Calculated properties

formula  symmetry  case  functional  result
C7H3ClN2O2  P-1  at 3 GPa  rVV10  computed smallest valence-to-conduction band gap at the same k-point 2.311 eV
COS  R3m, No. 160  +2% biaxial (10-10) strain at constant perpendicular cell length  DD-r2SCANH  computed smallest valence-to-conduction band gap at the same k-point 8.964 eV
ScSiTe3  P-31m, No. 162  sheet, thickness 1 layer  HSE06+D3  computed smallest valence-to-conduction band gap at the same k-point 1.774 eV
MgAgAs-type NiLuSb  -  pressurized to 2 GPa  DFT (r2SCAN)  computed smallest valence-to-conduction band gap at the same k-point 1.353 eV
ZnBeGe2N4  I-4, No. 82  pressurized to 4.5 GPa  HISS+SOC  computed smallest valence-to-conduction band gap at the same k-point 4.866 eV
HfSiGe2O8  Pmmm, No. 47  -  hybrid DFT (HSE06)  computed smallest valence-to-conduction band gap at the same k-point 3.377 eV
Ba3Sn2O7  Cmmm  -2.4% biaxial strain in the (100) plane, other dimensions held  hybrid DFT (HSE06)  computed smallest valence-to-conduction band gap at the same k-point 3.845 eV
In3Ga2SbAs4  Cm  -  hybrid DFT (HSE06)  computed smallest valence-to-conduction band gap at the same k-point 0.234 eV
calcium titanium fluoride CaTiF6  -  (001) film, around 8 Å in thickness  hybrid DFT (HSE06)  computed smallest valence-to-conduction band gap at the same k-point 7.039 eV
In3GaP3As  Cm  -  HISS  computed smallest valence-to-conduction band gap at the same k-point 1.591 eV
HgCu2GeS2Te2  C2, No. 5  +2% biaxial (010) strain at constant perpendicular cell length  hybrid DFT (HSE06)  computed smallest valence-to-conduction band gap at the same k-point 0.650 eV; strain-induced change in total energy 7.136 meV per atom; average in-plane stress (σxx + σyy)/2 (tensile > 0) 2.281 GPa
SnCdGeO4  Pmc2_1, No. 26  -  r2SCAN0  computed smallest valence-to-conduction band gap at the same k-point 2.596 eV